First-principles data

trigonal CSe$_2$ (space group P$\bar{3}$m1) by rev-vdW-DF2 → cell volume (3 atoms) 49.99 Å³
rhombohedral ZrOTe (space group R$\bar{3}$m) by r2SCAN+rVV10 → volume of the unit cell (hexagonal axes) 365.4 Å³, number of formula units Z 6, volume per atom 20.30 Å³
monoclinic Fe$_2$CoMn$_3$ (space group P2/m) by DFT (r2SCAN) (remark: not the ground state; doubtful) → unit cell volume (6 atoms) 60.87 Å³, volume per atom 10.15 Å³
triclinic C$_{16}$H$_{11}$N$_3$ (space group P$\bar{1}$) by HSE06+D3 → unit cell volume 587.8 Å³, number of atoms in the cell 60
rhombohedral HfPtS$_2$ (space group R$\bar{3}$m) by hybrid DFT (HSE06) → volume of the conventional unit cell (hexagonal axes) 246.7 Å³, number of formula units Z 3, volume per atom 20.56 Å³
Ag3AsSe4 (space group Pmn21) by r2SCAN+rVV10 → volume of the unit cell (Z = 2) 393.4 Å³, volume per atom 24.59 Å³
rhombohedral YSc$_3$O$_6$ (space group R3) by MACE-MPA-0 (machine-learned potential) → unit cell volume (hexagonal axes) 378.5 Å³, number of atoms in the cell 30
tetragonal Fe$_3$P (space group I$\bar{4}$) by DFT (r2SCAN) → conventional cell volume (Z = 8) 363.8 Å³
Cu3AsSe4 (space group Pc) by DFT (PBEsol) → unit cell volume (16 atoms) 325.0 Å³
D022 NbAl$_3$ (space group I4/mmm) by DFT (r2SCAN) → cell volume 126.1 Å³, number of atoms in the cell 8
monoclinic CdCrO(PO$_4$) (space group C2/c) by hybrid DFT (HSE06) → cell volume (32 atoms) 362.9 Å³
hexagonal TiN (space group P$\bar{6}$2m) by vdW-DF3-opt2 → unit-cell volume (6 atoms) 62.55 Å³
triclinic Ba$_4$In$_2$TeSe$_7$ (space group P1) by DFT (PBEsol) → volume of the unit cell 439.0 Å³, number of formula units Z 1, volume per atom 31.36 Å³
cubic Lu$_3$PbC (space group Pm$\bar{3}$m) by LAK → cell volume (Z = 1) 112.8 Å³
HfWCN (space group P3m1) by SevenNet-l3i5 (machine-learned potential) → cell volume V 44.46 Å³, number of formula units Z 1, volume per atom 11.12 Å³
orthorhombic InAlSeS$_2$ (space group Cmc2$_1$) by r2SCAN+rVV10 → unit cell volume (Z = 4) 466.8 Å³